Simulation summary

HSE06 hybrid DFT run on ScCrTeO₆ (P3̄1c) finished: magnetic moment = 0.00 μB/formula unit
r2SCAN meta-GGA run on ZnHfRuO₆ (P1̄) (remark: the magnetic order is undecided) finished: magnetic moment = 0.40 μB/formula unit
r2SCAN meta-GGA run on Ba2ZnF6 (Cmce) finished: magnetic moment = 0.00 μB/formula unit
r2SCAN meta-GGA run on Sr3HfTiGeO9 (P3m1) finished: magnetic moment = 0.00 μB/formula unit
r²SCAN+D4 run on AgScTh₂Se₆ (P2₁/c) finished: magnetic moment = 0.00 μB/formula unit
r²SCAN+rVV10 run on CsAuF₆ (R3̄) finished: magnetic moment = 0.00 μB/formula unit
r²SCAN+rVV10 run on Cs4Bi2CdCl12 (R-3m) finished: magnetic moment = 0.00 μB/formula unit
r2SCAN meta-GGA run on Ba₂Sr₂Ca (Immm) finished: magnetic moment = 0.01 μB/formula unit